r²SCAN gives LaPd5Au2 in I4/mmm a field gradient Vzz (La) of 1.67 ×10²¹ V/m², a field gradient's asymmetry (La) of 0.00, a quadrupole coupling size (La) of 8.33 MHz and a highest NQR line (La) of 1.78 MHz. r²SCAN predicts that MgTa₅C₆ in C2/m has a states at the Fermi level per eV per atom of its element (Ta 5d) of 0.35 and a states at the Fermi level per eV per atom of its element (C 2p) of 0.14. r2SCAN+rVV10 gives ordered BaSe₀.₂S₀.₈ in Immm a rms displacement along one axis at 0 K (Ba) of 0.039 Å, a rms displacement along one axis at 0 K (Se) of 0.045 Å and a rms displacement along one axis at 0 K (S) of 0.057 Å. r²SCAN predicts that K₂LaPrO₄ in P2/m (remark: 4f levels left out) has an energy above hull of 0.0 meV/atom and a density of 4.77 g/cm³. r²SCAN gives Re on amorphous HfSiO4 (remark: a learned potential made the glass; this method failed a lab check: effective work function on HfO₂) an effective work function of 4.442 eV. r²SCAN predicts that Ti4ZnSi2B4 in Cmmm has a logarithmic mean energy of the phonons that couple of 29.2 meV and a product of λ and the phonons' mean square energy in r2SCAN of 506 meV². r2SCAN+rVV10 predicts that C₂₂H₂₂Cl₂CuN₂O₈S₂ in P1̄ has a mean Bader charge (N) of -1.31 e, a mean Bader charge (H) of 0.08 e, a mean Bader charge (Cu) of 1.01 e, a mean Bader charge (C) of 0.07 e, a mean Bader charge (O) of -1.05 e and a mean Bader charge (S) of 0.07 e. r²SCAN predicts that Zn₃ScGaO₆ in R3m (remark: without LO-TO splitting) has a highest zone-center phonon frequency of 655 cm-1. r²SCAN gives Mg₂TiPt₉ in P4/mmm a nearest neighbours (Pt–Pt) of 2.74 Å, a nearest neighbours (Ti–Pt) of 2.74 Å and a nearest neighbours (Mg–Pt) of 2.76 Å. LDA gives Y₃Sc₂ in R3̄m a density of states within about 0.2 eV of the Fermi level of 1.663 states/eV per atom. vdW-DF3-opt1 predicts that Ta₂WRu₄Co in C2/m has a density of states within about 0.2 eV of the Fermi level of 1.084 states/eV per atom. r²SCAN predicts that La₄Ge₂Sb in I4̄2d has a plasma frequency of 1.58 eV, a rms Fermi velocity of 1.81 ×10⁵ m/s, a resistivity times mean free path of 39.7 ×10⁻¹⁶ Ω m², a lowest plasma frequency of 1.30 eV, a highest plasma frequency of 2.02 eV and a resistivity times mean free path along best axis of 26.1 ×10⁻¹⁶ Ω m². r2SCAN+U predicts that BaZnVF₇ in P2₁/c has a mean Bader charge (Ba) of 1.77 e, a mean Bader charge (Zn) of 1.51 e, a mean Bader charge (V) of 2.11 e and a mean Bader charge (F) of -0.77 e. HSE predicts that HfAl7 in Fm-3m has a lowest optical phonon at the zone centre (negative if imaginary) of 78.92 cm⁻¹. HSE gives Sr2AgAuO4 in C2/m a calculated band gap of 2.58 eV. Measurements on unstrained PtO2 (α, P-3m1) find a highest zone-centre phonon of 560 cm⁻¹ (Eg, highest of Raman-active modes only, Raman scattering). SG4 gives CaCl2-type PtO₂ (uniaxially strained by -3% along [001]) (remark: without LO-TO splitting) a highest zone-center phonon frequency of 709 cm-1. r²SCAN predicts that YMgRh in Pnma has an elastic constant (C44) of 39.8 GPa, an elastic constant (C55) of 30.6 GPa and an elastic constant (C66) of 37.2 GPa. r²SCAN predicts that PuTcF₇ in P2₁ has a magnetisation of 0.17 T. r²SCAN gives CuCo(PO₄)₂ in P2₁/m an energy above hull of 68 meV/atom, a cohesive energy of 4.88 eV/atom and a density of 3.65 g/cm³. r²SCAN gives YZrGa₄ in Immm a reflectance (450 nm) of 47 %, a reflectance (550 nm) of 47 %, a reflectance (633 nm) of 50 % and a reflectance (650 nm) of 51 %. r²SCAN gives LaCuGa in C2/m a phonon-limited resistivity at 300 K of 67.4 μΩ cm. r²SCAN gives YZrPd₄Al₂ in P6̄m2 an elastic constant (C11) of 199 GPa, an elastic constant (C12) of 115 GPa, an elastic constant (C13) of 92.3 GPa, an elastic constant (C33) of 186 GPa and an elastic constant (C44) of 40.3 GPa. GGA-PBEsol predicts that Pb₂HgSn₃S₆ in C2/m (remark: without LO-TO splitting) has a highest zone-center phonon frequency of 269 cm-1. r2SCAN+D3(BJ) predicts that ZrHf2S3Se3 in P3m1 (on the lattice of ZrPt2S3Se3) has a lowest optical phonon at the zone centre (negative if imaginary) of 35.18 cm⁻¹.